At the PBEsol level, the NiAs-type magnesium selenide(11$\bar{2}$0) surface (t$_{film}$ = 11.5 Å) shows a surface EA of 3.7 eV.
According to HSE06, the (10-11) surface of Rb5InPb8 (space group R-3m) (ending in half a plane of Rb over Rb and Pb, from the bulk band edges) has a surface EA of 2.1 eV.
At the HSE06 level, the MoAlCa$_2$O$_6$(001) surface (space group #14) (top layer a half layer of Ca$_2$O$_2$, then 2 O, from the bulk band edges) shows a surface EA of 1.6 eV.
At the LDA level, the ordered Cd$_{0.5}$Zn$_{0.5}$O(010) surface (space group #33) (t$_{film}$ = 10.3 Å) shows a surface EA of 5.5 eV.
At the r2SCAN+U level, the (001) surface of Co2FeO4 (space group Imma) (ending in half a plane of Co over Co2O4, from the bulk band edges) shows a surface EA of 3.8 eV.
At the SCAN+rVV10 level, a 2D sheet of ordered SnS$_{1.5}$Se$_{0.5}$ (space group #2) (layer count 2) shows a surface EA of 5.3 eV.
According to HSE06+D3(BJ), a sheet of InSbO3 (space group R-3) (2 layers) has a surface EA of 1.9 eV.
At the r2SCAN+U level, the MoTaBa$_2$O$_6$(110) surface (space group #225) (top layer 2 O, then Ba$_2$TaMoO$_2$, from the bulk band edges) shows a surface EA of 2.9 eV.
According to HSE06, the (001) surface of NaLiCO3 (space group P1) (ending in Li over 2 Li, from the bulk band edges) has a surface EA of 0.2 eV.
According to HISS, RbAu₂AsS₄ (001) (space group I222) (8.6-Å-thick slab) has a surface EA of 3.3 eV.
According to HSE06, the BiSiTe$_3$(0001) surface (space group #162) (top layer 3 Te, then Si, from the bulk band edges) has a surface EA of 4.0 eV.
According to r2SCAN+U, the MnMgGe$_2$O$_6$(110) surface (space group #15) (top layer O, then Mn, from the bulk band edges) has a surface EA of 4.1 eV.
According to r2SCAN+rVV10, the Al$_2$Ba$_3$As$_4$(001) surface (space group #62) (top layer Ba, then As, from the bulk band edges) has a surface EA of 1.6 eV.
According to r²SCAN, the (100) surface of Cd5S4Te (space group I-4m2) (4.2 Å film) has a surface EA of 3.7 eV.
At the r²SCAN level, a (110)-oriented film of VTlCs$_2$F$_6$ (thickness of about 13 Å, with substitution of the outermost F by H) (remark: doubtful: the cell isn't fully relaxed) shows an EA of 3.1 eV.
According to HSE06, the ScSbTe$_3$(102) surface (space group #62) (top layer Te, then SbTe (out of SbTe$_3$), Te, Sb, Te, Sc, Sc, Te, Sb, 3 Te (out of SbTe$_3$) and Sc, from the bulk band edges) has a surface EA of 3.7 eV.
According to r²SCAN, the α-HoSF(100) surface (t$_{film}$ = 5.6 Å) (remark: doubtful: the cell isn't fully relaxed) has a surface EA of 4.9 eV.
At the LDA level, the Bi$_2$HgRb$_2$Cs$_2$(11$\bar{2}$0) surface (space group #166) (t$_{film}$ = 9.5 Å) shows a surface EA of 2.8 eV.
At the r²SCAN level, the Ir$_2$CaP$_2$(0001) surface (space group #154) (top layer a half layer of Ir, then P, from the bulk band edges) shows a surface EA of 3.9 eV.
At the r²SCAN level, the Cu$_9$O$_{20}$P$_4$H$_2$(001) surface (space group #2) (top layer O (out of CuO), then CuO, P (out of OP), a half layer of O, a half layer of O, O (out of OP), H, Cu, Cu (out of CuO) and O, from the bulk band edges) shows a surface EA of 5.6 eV.
According to PBEsol, the ordered In$_{0.2}$Ga$_{0.8}$As$_{0.6}$Sb$_{0.4}$(11$\bar{2}$0) surface (space group #160) (t$_{film}$ = 6.3 Å) has a surface EA of 4.7 eV.
At the r²SCAN level, the (210) surface of Sr6HfO8 (space group Fm-3m) (ending in Sr2O2 (out of Sr4O2) over O, from the bulk band edges) shows a surface EA of 0.6 eV.
According to HSE06, the (001) surface of ScGa2AlO6 (space group C2/c) (5.2 Å film) has a surface EA of 3.7 eV.
According to HSE06, the InMg$_2$CuSe$_4$(110) surface (space group #8) (top layer Cu, then Se, from the bulk band edges) has a surface EA of 4.5 eV.